Calculations on MgYScHfO6 (space group R3) (-3.6% biaxial strain in the (0001) plane, other dimensions held) with GGA-PBEsol yield a static permittivity of 14. With r²SCAN, we obtain for Ca4RhZn3 (space group Pmm2) a resistivity times mean free path along worst axis of 31.3 ×10⁻¹⁶ Ω m². Calculations on LiOsO2F2 (space group P2_1/c) with r2SCAN shifted to the HSE06 gap yield a refractive index at 589 nm (nearly perpendicular to the bc plane) of 2.81, a refractive index at 589 nm (along b) of 4.15 and a refractive index at 589 nm (at 5° from c) of 5.68. Calculations on a vanadium substitutional on In in InSbS3 (space group Pnma) (in the growth that favours it most) with r2SCAN+rVV10 with HSE06 band edges yield a formation energy with Fermi level at valence band top (charge +2) of -0.89 eV, a formation energy with Fermi level at valence band top (charge +1) of -0.33 eV, a formation energy with Fermi level at valence band top (charge 0) of 0.42 eV and a formation energy with Fermi level at valence band top (charge -1) of 1.96 eV. With r2SCAN+SOC, we obtain for Y2Fe3Ni (space group R-3m) a spin magnetisation of 0.75 T. With r2SCAN+SOC, we obtain for Cr2(SO4)3 (space group R-3) a magnetic anisotropy constant of -0.012 MJ/m³ and a magnetic anisotropy energy of -0.0082 meV per magnetic atom. Calculations on Cd2Al2SiGeO8F2 (space group C2) with GGA-PBEsol yield a hole mass (harmonic mean over directions) of 3.920 m_e, a shear modulus (Hill average) of 52.75 GPa, a Young's modulus (Hill average) of 139.7 GPa, a Poisson's ratio (Hill average) of 0.325 and a longitudinal speed of sound in a polycrystal of 6.266 km/s. With r²SCAN, we obtain for MgSc5N6 (space group C2/m) a shear modulus of 137 GPa, a Young's modulus of 334 GPa, a Poisson ratio of 0.22, a density of 4.09 g/cm³, a hydrostatic bulk modulus of 198 GPa and a universal anisotropy index of 0.02. With r2SCAN+SOC, we obtain for Sc4Zr3O12 (space group P-1) a valence spin splitting of 0.00 meV, a valence spin splitting coefficient α of 0.00 eV Å, a conduction spin splitting of 0.00 meV and a conduction spin splitting coefficient α of 0.00 eV Å. Calculations on CaTm4OsTe4 (space group I4/m) with r2SCAN+rVV10 yield a density of 8.29 g/cm³, an energy above competing phases of 151 meV/atom and a states at Fermi level of 0.21 per eV per atom. Calculations on Ba2LaFe3O9 (space group P-3m1) with r²SCAN yield an energy of formation of -2.4 eV per atom. Calculations on W2OF8 (space group P2/c) with HSE yield a calculated least direct gap of 2.07 eV.